First-principles data

* InGaZnO4 (space group #10), pair made of substitutional W on the In site and substitutional N on the O site (W_In–N_O), chemically ordered alloy: r2SCAN meta-GGA (remark: N_O–W_In(+5) is lower with its parts further apart; the host may rearrange around N_O–W_In(+5); N_O–W_In(+5) may not be converged) trap level Et − Ev (5+/2+) -0.50 eV
* PbFCl-type NdSF, substitutional P on the S site (P_S): r2SCAN with HSE06 band edges (remark: 4f levels left out) trap level Et − Ev (3+/+) 0.79 eV, trap depth Ec − Et (3+/+) 1.37 eV, trap level Et − Ev (+/0) 1.27 eV, trap depth Ec − Et (+/0) 0.88 eV, trap level Et − Ev (0/−) 1.36 eV, trap depth Ec − Et (0/−) 0.79 eV
* CaPdP2O7 (space group #74), Pd interstitial (Pd_i): HSE06 hybrid DFT (remark: further charges may be stable) trap level Et − Ev (+/0) 1.01 eV, trap depth Ec − Et (+/0) 1.37 eV
* C17H16N2 (space group P-1), S on N's site, site 2i at 0.17 0.87 0.19: HSE06 hybrid DFT trap level Et − Ev (+/0) 0.84 eV, trap depth Ec − Et (+/0) 2.74 eV, trap level Et − Ev (0/−) 3.37 eV, trap depth Ec − Et (0/−) 0.21 eV
* zinc-blende CdTe (space group #216), interstitial Cu atom (Cu_i): r2SCAN+rVV10 with HSE06 band edges trap level Et − Ev (+/0) 1.56 eV, trap depth Ec − Et (+/0) 0.01 eV
* CuHg2AlS4 (space group #82), Cu antisite on the Al site (Cu_Al): HSE06 hybrid DFT trap level Et − Ev (0/−) 0.45 eV, trap depth Ec − Et (0/−) 0.89 eV, trap level Et − Ev (−/2−) 0.99 eV, trap depth Ec − Et (−/2−) 0.35 eV
* a-Si3N4, substitutional C on the Si site (C_Si), avg. over sites: HSE06 hybrid DFT (remark: this method failed its lab check in oxides; a learned potential made the glass) trap level Et − Ev (0/−) 3.00 eV, trap depth Ec − Et (0/−) 1.21 eV, trap level Et − Ev (−/2−) 2.40 eV, trap depth Ec − Et (−/2−) 1.81 eV, trap level Et − Ev (0/2−) 2.70 eV, trap depth Ec − Et (0/2−) 1.51 eV
* ZrSiO4 (space group #141), pair made of substitutional P on the Si site and substitutional F on the O site (P_Si–F_O): r2SCAN meta-GGA (remark: some electrons of F_O–P_Si(-4) may be the host's own) trap level Et − Ev (0/4−) 5.13 eV
* ordered Mg0.5Zn0.5Se (space group #160), substitutional Nd on the Zn site (Nd_Zn): r2SCAN+rVV10 with HSE06 band edges (remark: 4f levels left out) trap level Et − Ev (+/0) 2.73 eV, trap depth Ec − Et (+/0) 0.04 eV
* 1T-SnSeS, substitutional Al on the Sn site (Al_Sn): DD-RSH-CAM trap level Et − Ev (+/0) 0.64 eV, trap depth Ec − Et (+/0) 1.23 eV, trap level Et − Ev (0/−) 0.71 eV, trap depth Ec − Et (0/−) 1.16 eV
* chalcopyrite MgSiAs2 (space group #122), missing As atom (v_As): r2SCAN with HSE06 band edges trap level Et − Ev (0/−) 1.01 eV, trap depth Ec − Et (0/−) 0.80 eV
* AgIn2AsS2 (space group I-4m2), F on S's site: r2SCAN+rVV10 with HSE06 band edges trap level Et − Ev (+/0) 0.79 eV, trap depth Ec − Et (+/0) 0.01 eV
* ZnRh2Se4 (space group #227), substitutional Tm on the Zn site (Tm_Zn): HSE06 hybrid DFT (remark: further charges may be stable; 4f levels left out) trap level Et − Ev (+/0) 1.31 eV, trap depth Ec − Et (+/0) 0.02 eV
* BaZn(BO3)F (space group #174), substitutional N on the O site (N_O): r2SCAN with HSE06 band edges trap level Et − Ev (+/0) 0.68 eV, trap depth Ec − Et (+/0) 4.80 eV, trap level Et − Ev (0/−) 2.77 eV, trap depth Ec − Et (0/−) 2.71 eV
* Pb3GeO5 (space group #4), substitutional C on the O site (C_O), at (0.2, 0.54, 0.4), Wyckoff 2a: HSE06 hybrid DFT trap level Et − Ev (4+/2+) 0.57 eV, trap depth Ec − Et (4+/2+) 2.73 eV, trap level Et − Ev (2+/+) 1.68 eV, trap depth Ec − Et (2+/+) 1.62 eV, trap level Et − Ev (−/2−) 2.08 eV, trap depth Ec − Et (−/2−) 1.22 eV
* CoBO3 (space group #167), substitutional Si on the B site (Si_B): HSE06 hybrid DFT trap level Et − Ev (+/0) 0.85 eV, trap depth Ec − Et (+/0) 2.41 eV
* h-BN, pair made of a missing B atom and substitutional C on the B site (v_B–C_B): r2SCAN meta-GGA trap level Et − Ev (0/−) 2.10 eV, trap level Et − Ev (−/2−) 3.64 eV
* GeSb4S7 (space group #11), substitutional Ni on the Ge site (Ni_Ge): HSE06 hybrid DFT trap level Et − Ev (0/−) 1.17 eV, trap depth Ec − Et (0/−) 0.46 eV
* BaTa2O6 (space group #162), substitutional K on the Ba site (K_Ba): HSE06 hybrid DFT (remark: further charges may be stable) trap level Et − Ev (+/−) 0.73 eV, trap depth Ec − Et (+/−) 5.21 eV
* monoclinic HfO2 (space group P21/c), Sc on Hf's site next to interstitial F: r2SCAN meta-GGA (remark: Sc_Hf–F_i(0) can rearrange into a lower defect; the host may rearrange around Sc_Hf–F_i(0); the host may rearrange around Sc_Hf–F_i(-1); Sc_Hf–F_i can rearrange into a lower defect) trap level Et − Ev (0/−) 0.25 eV
* Ga3AlN4 (space group P-43m), N on Ga's site: r2SCAN with HSE06 band edges trap level Et − Ev (2+/+) 0.88 eV, trap depth Ec − Et (2+/+) 2.75 eV, trap level Et − Ev (+/0) 2.16 eV, trap depth Ec − Et (+/0) 1.47 eV, trap level Et − Ev (0/−) 2.29 eV, trap depth Ec − Et (0/−) 1.34 eV
* CdBeTe2 (space group #122), Te antisite on the Cd site (Te_Cd): DD-RSH-CAM trap level Et − Ev (2+/+) 0.21 eV, trap depth Ec − Et (2+/+) 2.80 eV, trap level Et − Ev (+/0) 0.65 eV, trap depth Ec − Et (+/0) 2.36 eV, trap level Et − Ev (0/−) 1.73 eV, trap depth Ec − Et (0/−) 1.28 eV
* BeZnGe2As4 (space group #121), substitutional C on the As site (C_As): r2SCAN with HSE06 band edges trap level Et − Ev (0/−) 0.02 eV, trap depth Ec − Et (0/−) 0.44 eV
* rhombohedral GeTe, interstitial F atom (F_i): r2SCAN+rVV10 with HSE06 band edges (remark: further charges may be stable) trap level Et − Ev (+/−) 0.01 eV, trap depth Ec − Et (+/−) 0.72 eV